- P21/m MoTe2(001)/Fm-3m ZrO2(111): r²SCAN+rVV10 with HSE06 band edges (remark: this method failed a lab check: a barrier's change between two metals on one substrate) electron barrier height 2.31 eV, hole barrier height 2.68 eV
- Pm-3m ThTe(110)/R3m InGaZnO4(11-20): r²SCAN+rVV10 with HSE06 band edges (remark: this method failed a lab check: a barrier's change between two metals on one substrate) electron barrier height -0.20 eV, hole barrier height 3.19 eV
- Ta(110)/Ta2O5(100): r²SCAN+rVV10 with HSE06 band edges electron barrier height 1.09 eV; vs lab value: Ta on Ta2O5: Schottky barrier for electrons 1.1 eV (film, bottom electrode)
- Ti2AlC deposited on Si(100): r²SCAN with HSE06 band edges (remark: this method failed its lab check) electron barrier height 0.29 eV, hole barrier height 0.83 eV
- Fm-3m TaN(100)/P63/mmc MoS2(0001): r²SCAN+rVV10 with HSE06 band edges (remark: this method failed a lab check: a barrier's change between two metals on one substrate) electron barrier height 0.37 eV, hole barrier height 1.08 eV
- amorphous Hf0.6Al0.4O1.8 on top of ML MoTe2: r²SCAN with hybrid band edges (remark: a learned potential made the glass; this method failed its lab check) conduction-band offset (Hf0.6Al0.4O1.8 minus MoTe2) 1.986 eV, valence-band offset (MoTe2 minus Hf0.6Al0.4O1.8) 3.224 eV
- VSn2 deposited on 6H-SiC(000-1): r²SCAN with HSE06 band edges (remark: this method failed its lab check) electron barrier height 1.37 eV, hole barrier height 1.54 eV
- Fm-3m TiC(100)/P41212 SiO2(001): r²SCAN+rVV10 with HSE06 band edges (remark: this method failed a lab check: a barrier's change between two metals on one substrate) electron barrier height 3.73 eV, hole barrier height 3.83 eV
- Fm-3m ThSe(100) on I4/mmm Ba2SnO4(001): r²SCAN+rVV10 with HSE06 band edges (remark: this method failed a lab check: a barrier's change between two metals on one substrate) electron barrier height 0.10 eV, hole barrier height 4.32 eV
- Fm-3m Co2MnGe(110) on R-3m CuCrO2(01-12): r²SCAN+rVV10 with HSE06 band edges (remark: this method failed a lab check: a barrier's change between two metals on one substrate) electron barrier height 1.86 eV, hole barrier height 1.40 eV
- NbPd3 deposited on GaN(0001): r²SCAN with HSE06 band edges (remark: this method failed its lab check) electron barrier height 1.44 eV, hole barrier height 1.71 eV
- NiSi deposited on 6H-SiC(000-1): r²SCAN with HSE06 band edges (remark: this method failed its lab check) electron barrier height 1.48 eV, hole barrier height 1.43 eV
- Fm-3m NbN(100)/P21/c LaTaO4(001): r²SCAN+rVV10 with HSE06 band edges (remark: this method failed a lab check: a barrier's change between two metals on one substrate) electron barrier height 1.14 eV, hole barrier height 3.86 eV
- Al in place of Si at the interface of MoSi2(001) on Si(110), 1.59×10¹⁴ per cm²: DFT (r2SCAN) (remark: an idealized interface; this method failed its lab check) ΦBn 0.49 eV, ΦBp 0.29 eV
- P4/mmm TiAl(101) on Cmc21 Si2N2O(010), fit 2: r²SCAN+rVV10 with HSE06 band edges (remark: this method failed a lab check: a barrier's change between two metals on one substrate) electron barrier height 3.25 eV, hole barrier height 3.40 eV
- W deposited on InP(110): r²SCAN with HSE06 band edges (remark: this method failed a lab check: a barrier's change between two contacts on one III–V crystal; this method failed a lab check: a barrier's change between two nitrides or other such compounds on Si or Ge) electron barrier height 0.322 eV, hole barrier height 1.01 eV
- ML WSSe (Se side down)/Ni(100) interface: r²SCAN+rVV10 with HSE06 band edges (remark: this method failed a lab check: a barrier's change between two contacts, against spectra) electron barrier height 0.992 eV, hole barrier height 0.938 eV
- Tl(0001)/Mg2SiO4(100): r²SCAN+rVV10 with HSE06 band edges electron barrier height 3.10 eV
- Fm-3m TaC(100)/P4mm BaTiO3(100): r²SCAN+rVV10 with HSE06 band edges (remark: this method failed a lab check: a barrier's change between two metals on one substrate) electron barrier height 0.01 eV, hole barrier height 3.28 eV
- LaIr5 on diamond(111): r²SCAN with HSE06 band edges (remark: this method failed its lab check) electron barrier height 3.96 eV, hole barrier height 1.34 eV
- Pm-3m TbHg(111)/P63/m Ca5P3O12F(0001): r²SCAN+rVV10 with HSE06 band edges (remark: this method failed a lab check: a barrier's change between two metals on one substrate; 4f levels left out) electron barrier height 2.50 eV, hole barrier height 5.05 eV
- Pm-3n Mo3Ga(110) on R3m BaTiO3(11-20): r²SCAN+rVV10 with HSE06 band edges (remark: this method failed a lab check: a barrier's change between two metals on one substrate) electron barrier height 0.226 eV, hole barrier height 3.44 eV
- R-3m PdCoO2(0001) on P63/mmc Sc2O2S(0001), fit 2: r²SCAN+rVV10 with HSE06 band edges (remark: this method failed a lab check: a barrier's change between two metals on one substrate) electron barrier height 1.49 eV, hole barrier height 1.75 eV
- Fm-3m Pt(111)/Pnma LaGaO3(110): r²SCAN+rVV10 with HSE06 band edges (remark: this method failed a lab check: a barrier's change between two metals on one substrate) electron barrier height 2.78 eV, hole barrier height 2.72 eV
- ML arsenene/RuO2(110) interface: r²SCAN+rVV10 with HSE06 band edges (remark: this method failed a lab check: a barrier's change between two contacts, against spectra) electron barrier height 0.475 eV, hole barrier height 1.63 eV
- P63/mmc NiSb(0001)/I4/mmm BaO2(110), fit 3: r²SCAN+rVV10 with HSE06 band edges (remark: this method failed a lab check: a barrier's change between two metals on one substrate) electron barrier height 0.758 eV, hole barrier height 3.10 eV
- Pd(111) on LaOBr(001) (matlockite structure): r²SCAN+rVV10 with HSE06 band edges electron barrier height 1.90 eV
- Nb(110)/ZrO2-ended BaZrO3(001): r²SCAN+rVV10 with HSE06 band edges electron barrier height 0.881 eV
- P4/mbm V3B2(100)/Cmcm Sr3Sn2O7(100): r²SCAN+rVV10 with HSE06 band edges (remark: this method failed a lab check: a barrier's change between two metals on one substrate) electron barrier height -0.183 eV, hole barrier height 4.31 eV
- P63/mmc Mg(10-10)/R-3c GaF3(01-12): r²SCAN+rVV10 with HSE06 band edges (remark: this method failed a lab check: a barrier's change between two metals on one substrate) electron barrier height 0.198 eV, hole barrier height 7.56 eV
- Zr3In deposited on AlN(0001): r²SCAN with HSE06 band edges (remark: this method failed its lab check) electron barrier height 2.68 eV, hole barrier height 2.92 eV
- C2/c Pd5B2(100)/F-43m AlSb(110): r²SCAN+rVV10 with HSE06 band edges (remark: this method failed a lab check: a barrier's change between two metals on one substrate) electron barrier height 1.07 eV, hole barrier height 0.483 eV